Calculated properties

double perovskite Sc2MnNiO6, neutral Mn monovacancy, 40-atom cell, from the pure elements / r2SCAN+rVV10 (remark: not the ground state; doubtful: it includes the strain energy of another functional's geometry) / formation energy: 7.36 eV
InGa2N2As (space group P3m1), neutral Ga monovacancy (next to 4 As), 48-atom cell, from the pure elements / DFT (PBEsol) (remark: doubtful) / formation energy: -0.39 eV
In2Ga5As6Sb (space group R3m), neutral Ga-on-As antisite defect (site 4 of 6), 42-atom cell, from the pure elements / DFT (PBEsol) (remark: doubtful: it relaxed to a cell whose proportions differ from the given one's by over 8%) / formation energy: 1.76 eV
Ca2CoPt3Si4 (space group P-4m2), neutral native Ca interstitial, 30-atom cell, from the pure elements / MACE-MPA-0 (machine-learned potential) / formation energy: 2.96 eV
Mg2BeCdS4 (space group R3m), neutral Be monovacancy (site 1 of 2), 64-atom cell, from the pure elements / PET-OMat-S (machine-learned potential) / formation energy: 3.38 eV
In3GaAl2P6 (space group Cm), neutral P monovacancy (site 6 of 6), 36-atom cell, from the pure elements / SevenNet-l3i5+D3(BJ) (machine-learned potential) / formation energy: 2.12 eV
Sc6IrAg5 (space group Immm), neutral Ag-on-Sc antisite defect (next to 7 Ag, 1 Ir and 6 Sc), 24-atom cell, from the pure elements / PET-MAD-S 1.6 (machine-learned potential) / formation energy: 0.85 eV
In3Ga4AsSb6 (space group Cm), neutral In-on-Sb antisite defect (site 3 of 6), 42-atom cell, from the pure elements / DFT (PBEsol) (remark: doubtful) / formation energy: 1.18 eV
HfZrCGe (space group P-6m2), neutral C monovacancy, 32-atom cell, from the pure elements / TM (remark: doubtful: it includes the strain energy of another functional's geometry) / formation energy: 3.29 eV
Ba2Au6Ge3 (space group P31m), neutral Ge monovacancy, 33-atom cell, from the pure elements / TM (remark: doubtful: it includes the strain energy of another functional's geometry) / formation energy: 0.95 eV
Cd3ZnTe4 (space group I-42m), neutral Te monovacancy, Te-rich / r2SCAN+rVV10 / formation energy: 2.72 eV
GeSi2 (space group P-4m2), neutral Si monovacancy (site 3 of 5), 48-atom cell, Si-rich / DFT-LDA (remark: doubtful: it includes the strain energy of another functional's geometry) / formation energy: 3.22 eV
Co2PtPdSi2 (space group P4mm), neutral Si monovacancy (next to 4 Co, 1 Pd and 4 Pt), 24-atom cell, from the pure elements / optPBE-vdW / formation energy: 2.76 eV
EuAuIn (space group Pnma), neutral Eu vacancy, Eu-rich / r2SCAN meta-GGA / formation energy: 2.44 eV
orthorhombic Ag2SO4 (space group Fddd), neutral O monovacancy, O-rich / r2SCAN meta-GGA / formation energy: 2.57 eV
FeAl2B2 (space group P4/mbm), neutral B-on-Fe antisite defect, 40-atom cell, from the pure elements / r2SCAN meta-GGA (remark: doubtful: it includes the strain energy of another functional's geometry) / formation energy: 2.68 eV
Bi3NbO7 (space group C2221), neutral Nb monovacancy, 44-atom cell, from the pure elements / r2SCAN+D3(BJ) / formation energy: 13.27 eV
BaMnF4 (space group Cmc21), neutral Ba monovacancy, Ba-rich / r2SCAN+U / formation energy: 8.29 eV
Ti3Al (space group I4/mmm), neutral Al monovacancy, 36-atom cell, Ti-rich / r2SCAN+rVV10 / formation energy: 2.57 eV
Ca3LaPt8 (space group P3m1), neutral Ca vacancy (next to 4 Ca and 12 Pt), 36-atom cell, from the pure elements / r2SCAN meta-GGA / formation energy: 2.29 eV
TiV3O8 (space group Pm), neutral V vacancy (site 1 of 3), 24-atom cell, from the pure elements / DFT-LDA (remark: doubtful: it includes the strain energy of another functional's geometry) / formation energy: 4.33 eV
BaMgZn2Al2 (space group P-3m1), neutral Al monovacancy, 24-atom cell, from the pure elements / DFT (PBEsol) (remark: doubtful) / formation energy: 0.80 eV
BaIr2GaSn (space group P4/nmm), neutral Ir-on-Sn antisite defect, 30-atom cell, from the pure elements / PET-MAD-S 1.6 (machine-learned potential) / formation energy: 1.35 eV
Sr6BiAl(BO3)6 (space group R-3), neutral Al monovacancy, Al-rich / r2SCAN meta-GGA / formation energy: 11.01 eV
TiRhAl5 (space group P4/mmm), neutral Rh monovacancy, 28-atom cell, from the pure elements / DFT-LDA (remark: doubtful: it includes the strain energy of another functional's geometry) / formation energy: 3.15 eV
zinc-blende ZnSe (space group F-43m), neutral Zn vacancy, Zn-rich / r2SCAN meta-GGA / formation energy: 3.74 eV
Rh5Sn7 (space group I4mm), neutral Rh monovacancy (10-fold site), 36-atom cell, Sn-rich / r2SCAN meta-GGA / formation energy: 0.55 eV
Si(CN2)2 (space group Pn-3m), neutral C vacancy, C-rich / r2SCAN meta-GGA / formation energy: 3.20 eV
ZrIrIn5 (space group P4/mmm), neutral In vacancy (12-fold site), 28-atom cell, from the pure elements / DFT-LDA (remark: doubtful: it includes the strain energy of another functional's geometry) / formation energy: 0.81 eV
Pb8STe7 (space group P-1), neutral Te vacancy (site 4 of 4), 32-atom cell, from the pure elements / SOGGA (remark: doubtful: it includes the strain energy of another functional's geometry) / formation energy: 2.21 eV
CoNi3Ge2Si2 (space group Amm2), neutral Si monovacancy (10-fold site), 32-atom cell, from the pure elements / DFT (PBEsol) / formation energy: 2.42 eV
Ta4NbV3C8 (space group Pmm2), neutral Ta monovacancy (site 1 of 3), 32-atom cell, from the pure elements / DFT (PBEsol) / formation energy: 4.89 eV